{"compound": "cubic magnesium zinc oxide Mg3ZnO4", "space_group": "Pm-3m", "method": "derived from a search for surface states (r2SCAN)", "semi-local surface gap normalised to the bulk value, Eg,surf/Eg,bulk [%]": 74}